Calculations on LaCd₃P₃ [P6₃/mmc, No. 194] with r²SCAN yield a shortest Cd–P bond length of 2.49 Å and a shortest La–P bond length of 3.01 Å.
Calculations on PbSnO₂ [P4mm, No. 99] with r²SCAN yield a bulk elastic modulus of 34 GPa.
With r2SCAN+U+rVV10, we obtain for TlCa2MnCl8 [P2/m] a mean atomic volume of 26.5 A^3/atom.
With r2SCAN+SOC, we obtain for W₂MnRh₉ [P4/mmm, No. 123] a net spin magnetization of 0.27 T.
Calculations on NaHAt [P-1, No. 2] with HSE yield a calculated bandgap of 4.13 eV.
With HSE, we obtain for BaMn₃Cr₄O₁₂ [Im-3, No. 204] a maximum magnitude of the atomic-sphere moment μ(Mn) of 3.40 Bohr magnetons and a maximum magnitude of the atomic-sphere moment μ(Cr) of 2.35 Bohr magnetons.
Calculations on ZrPd₂Si₂ [Cmc2₁, No. 36] with r²SCAN yield a Zr 4d projected DOS at the Fermi level (states/eV per Zr atom) of 0.82, a Pd 4d projected DOS at the Fermi level (states/eV per Pd atom) of 0.22 and a Si 3p projected DOS at the Fermi level (states/eV per Si atom) of 0.22.
Calculations on BaAg₈ [Imm2, No. 44] with r²SCAN yield a formation energy from the elements of -0.06 eV per atom.
With r²SCAN, we obtain for Y₃AuO₆ [P-1, No. 2] an energy above the convex hull of 0.0 meV/atom, a cohesive energy of 6.29 eV per atom, a mass per unit volume of 6.86 g cm⁻³ and an E_form (SOC) of -3.013 eV per atom.
Calculations on YCrIrO6 [P-31c] with r2SCAN+U and HSE06 yield a total (electronic + ionic) dielectric constant of 20.8.
With r²SCAN, we obtain for Sc₂Pd₂Ga [C2/c, No. 15] a worst-axis resistivity scaling figure of merit ρ0 × λ of 25.5 ×10⁻¹⁶ Ω m².
With r2SCAN+U, we obtain for Zn₂MnTeO₆ [C2/c, No. 15] a formation energy from the elements of -1.63 eV per atom.
Calculations on CaAu₂Ge₂ [I4/mmm, No. 139] with r²SCAN yield an unscreened Drude ħω_p of 6.38 eV, a smallest principal value of unscreened ħω_p of 4.81 eV, an energy of the lowest plasmon mode of 13.34 eV, a localized surface plasmon resonance quality factor −ε1/ε2 at 633 nm of 0.84 and a solar absorptance of an opaque sample of 34 %.
With r²SCAN, we obtain for Ac₂AgPuO₈ [P-1, No. 2] a 6d-projected electron count per Pu site in the occupied bands of 1.5, a plutonium 6d band centre (filled states only, valence band top at zero) of -3.71 eV, a 5f-projected electron count per Pu site in the occupied bands of 4.8, a plutonium 5f band centre (filled states only, valence band top at zero) of -1.98 eV, a 2p-projected electron count per O site in the occupied bands of 4.6 and an oxygen 2p band centre (filled states only, valence band top at zero) of -2.12 eV.
Calculations on Rb₂NaGaBi₂ [Ibam, No. 72] with r2SCAN+rVV10 yield a main component Vzz of the EFG tensor at Rb of -2.66 ×10²¹ V/m², a Rb quadrupolar asymmetry parameter ηQ of 0.24, an unsigned quadrupole coupling constant (QCC) of Rb of 8.58 MHz, a position of the highest-frequency peak in the rubidium NQR spectrum of 4.33 MHz, a main component Vzz of the EFG tensor at Na of 0.79 ×10²¹ V/m² and a Na quadrupolar asymmetry parameter ηQ of 0.29.
Calculations on BaNi₂(AsO₄)₂ [R-3, No. 148] (temperature: 300) with HSE yield a relative weight of the four-phonon channel in the scattering of phonons that carry heat, from HSE06-based Boltzmann transport at 300 K of 15.5 % and a κ-weighted median phonon MFP (HSE06, BTE, 300 K) of 7.4 nm.
Calculations on CsAlSi3O8 [P-1] with r²SCAN yield a formation energy from the elements of -3.05 eV per atom.
Calculations on BiAlS [C2/m, No. 12] with r2SCAN+rVV10 yield a 6s-projected electron count per Bi site in the occupied bands of 1.8, a band center ε_6s − EF of occupied Bi states of -10.40 eV, a 6p-projected electron count per Bi site in the occupied bands of 3.2, a band center ε_6p − EF of occupied Bi states of -2.01 eV, a 3p-projected electron count per Al site in the occupied bands of 1.7 and a 3p-projected electron count per S site in the occupied bands of 4.7.
Calculations on Ca₂PtZn [P4/mmm, No. 123] with r²SCAN yield a Ca 3d projected DOS at the Fermi level (states/eV per Ca atom) of 0.48, a Pt 5d projected DOS at the Fermi level (states/eV per Pt atom) of 0.090 and a Zn 3d projected DOS at the Fermi level (states/eV per Zn atom) of 0.005.
Calculations on SrMg9Cu3 [C2/m] with r²SCAN yield a calculated bandgap of 0.00 eV.
Calculations on PbSi₃ [P3m1, No. 156] with HSE yield a calculated bandgap of 0.00 eV.
With r²SCAN, we obtain for ScZr4Ru5 [P4/mmm] a shortest Zr–Ru bond length of 2.76 Å and a shortest Sc–Ru bond length of 2.83 Å.
With vdW-DF-cx, we obtain for Ru2AgCu5 [P3m1] (-1.5% uniaxial strain along [0001]) a D(E) averaged from about 0.2 eV below to about 0.2 eV above EF of 0.810 states/eV per atom.
With MS0, we obtain for ZrAuIn [F-43m] (on the lattice of TiAuIn) a calculated bandgap of 0.65 eV.
Calculations on SiGe [P3m1] with GLLB-SC yield a calculated direct band gap of 1.159 eV.
Calculations on InNHCl [P-3m1, No. 164] with HSE06+D3 yield a calculated minimum direct band gap of 3.19 eV, a calculated band gap with SOC of 3.18 eV, a mass per unit volume of 4.72 g cm⁻³ and an energy above the convex hull of competing phases of 51 meV/atom.
With r2SCAN+rVV10, we obtain for cubic niobium nitride (100) on a tetragonal AlInP₂(100) [zincblende (110)] substrate a closest atomic contact across the interface of 1.89 Å and a dipole-induced potential shift at the interface of -1.48 eV.
With r²SCAN, we obtain for IrSiP [Pmn2₁, No. 31] (+1.5% biaxial strain in (010), no Poisson relaxation) a mean nearest-neighbor separation of 2.340 Å, a smallest first-neighbour distance of silicon of 2.317 Å and a first-shell Si bond distance (max.) of 2.480 Å.
Calculations on a vacancy on the Dy sublattice (VDy) in Dy₃AgGeS₇ [P6₃, No. 173] with r2SCAN with HSE06 band edges (remark: further charges may be stable) yield a N_unpaired (excluding 4f, q = +3) of 0.00, a N_unpaired (excluding 4f, q = +1) of 0.00, a N_unpaired (excluding 4f, q = -1) of 0.00, a N_unpaired (excluding 4f, q = -2) of 1 and a N_unpaired (excluding 4f, q = -3) of 0.00.
Calculations on platinum dioxide [R-3m, No. 166] with r2SCAN+rVV10 yield a cohesive energy including spin-orbit coupling of 4.34 eV per atom.
With r2SCAN+rVV10 with HSE06 band edges, we obtain for niobium disulfide/titanium trisulfide monolayer (remark: this method failed a lab check: a barrier's change between two contacts, against spectra) an n-type barrier height of 0.943 eV and a p-type barrier height of 0.172 eV.
Calculations on Hf₂VIn [P4/mmm, No. 123] with revTPSS yield a mean atomic volume of 19.2 A^3/atom.